Calculated properties

crystal & space group & method & formation energy [eV per atom] \\
\hline
Sr2EuAl & P4mm & HSE06 hybrid DFT & -0.1 \\